Simulation summary

crystal, symmetry, case, method, result
tetragonal Ba2InPd3Sb4, "P-4m2, No. 115", -, r2SCAN+rVV10, E_f -0.80 eV per atom
sulvanite Cu3NbS4, -, -, GW (G₀W₀@HSE06), calculated band gap Eg 2.90 eV
CaNiGe, Pnma, "(101) surface, no spin", r²SCAN, workfunction 2.49 eV
tetragonal In2LaZn2, "I4/mmm, No. 139", -, r²SCAN, E_f -0.52 eV per atom